Computed values

Ca2WO5 (C2, monoclinic)
functional: r²SCAN
position of the strongest Raman peak: 835 cm⁻¹
area % of the strongest Raman peak: 36
scattering efficiency of the strongest Raman-active phonon: 200 ×10⁻⁹ per cm per sr
sum of the scattering efficiencies of all Raman lines: 550 ×10⁻⁹ per cm per sr
orientationally averaged clamped-ion permittivity: 3.42

Sn3As4 (P-43m)
functional: r2SCAN+rVV10 and r2SCAN
position of the strongest Raman peak: 168 cm⁻¹
area % of the strongest Raman peak: 44
scattering efficiency of the strongest Raman-active phonon: 76000 ×10⁻⁹ per cm per sr
sum of the scattering efficiencies of all Raman lines: 170000 ×10⁻⁹ per cm per sr
orientationally averaged clamped-ion permittivity: 15.15